| Compound | Space group | Method | Result |
|---|---|---|---|
| Ni2PdPtSi2Ge2 | Pm, monoclinic | DFT-r2SCAN | volume of the unit cell 113.2 Å³; number of atoms in the cell 8 |
| trigonal Se | P3121, trigonal | PET-OMat-S (machine-learned potential) | unit-cell volume 89.54 Å³; number of atoms in the cell 3 |
| Al3CuNiPdHf3 | P-6, hexagonal | DFT-r2SCAN | unit cell volume (9 atoms) 146.4 Å³ |
| copper zirconium telluride (Cu2ZrTe3) | Imm2, orthorhombic | DFT-r2SCAN | volume of the unit cell (Z = 2) 345.2 Å³; volume per atom 28.76 Å³ |
| HfPdCuSi2 | I-4m2 | PET-OMat-S (machine-learned potential) | unit cell volume (10 atoms) 150.1 Å³ |
| Nb-Rh-Al compound NbRhAl5 | P4/mmm, tetragonal | SOGGA | unit-cell volume (7 atoms) 111.3 Å³ |
| vacancy-ordered double perovskite PtCs2Br6 | - | DFT-r2SCAN | unit cell volume (Z = 4) 1259 Å³; volume per atom 34.97 Å³ |
| cadmium titanium oxide (CdTi3O7) | Cc, monoclinic | DFT-HSE06 | unit-cell volume 968.0 Å³; number of formula units Z 8 |
| HfGeO4 | Cmmm | SCAN | cell volume V (Z = 2) 130.4 Å³; volume per atom 10.87 Å³ |
| thallium tin telluride (Tl4SnTe3) | I4/mcm, tetragonal | DFT-PBE | unit-cell volume 1069 Å³; number of formula units Z 4; volume per atom 33.40 Å³ |
| rock-salt YN | Fm-3m | PET-OMAD-S (machine-learned potential) | unit cell volume 114.4 Å³; number of formula units Z 4 |
| Cu-Pd-Au compound CuPdAu7 | P312, trigonal | DFT (LDA) | unit cell volume 144.3 Å³; number of atoms in the cell 9 |
| strontium thorium fluoride (SrThF6) | Cmmm, orthorhombic | DFT-r2SCAN | unit cell volume 436.5 Å³; number of formula units Z 4 |
| 2H-InAs | - | PW91 | volume of the conventional unit cell (4 atoms) 118.4 Å³ |
| Li2Mn3B2O7 | Cc | DFT-r2SCAN | volume of the conventional unit cell (Z = 4) 533.7 Å³ |
| hafnium vanadium silicide (HfV2Si6) | C222, orthorhombic | vdW-DF | volume of the unit cell (18 atoms) 262.8 Å³ |
| barium indium telluride (BaIn2Te4) | P4/nbm, tetragonal | DFT-r2SCAN | volume of the conventional unit cell (Z = 2) 542.0 Å³ |
| hafnium titanium oxide (HfTiO4) | P2/c, monoclinic | r²SCAN+U | volume of the conventional unit cell (12 atoms) 133.3 Å³ |
| eta-Hf3N2 | R-3m, rhombohedral | RPBE | unit-cell volume (hexagonal axes) 214.8 Å³; number of atoms in the cell 15 |
| SnSi3 | Fmm2 | PET-MAD-S 1.6 (machine-learned potential) | unit-cell volume 396.3 Å³; number of formula units Z 4 |
| Ca4ZnCdAs4 | Cm | DFT-r2SCAN | cell volume 493.8 Å³; number of formula units Z 2 |
| scrutinyite-type SnO2 | - | PET-MAD-S 1.6 (machine-learned potential) | unit-cell volume 142.5 Å³; number of formula units Z 4 |
| manganese oxide (MnO2) | Pbca, orthorhombic | DFT-r2SCAN | volume of the conventional unit cell (Z = 8) 229.2 Å³ |
| NaHfTa4Bi | P4/nmm | r²SCAN+rVV10 | unit-cell volume 303.8 Å³; number of formula units Z 2; volume per atom 21.70 Å³ |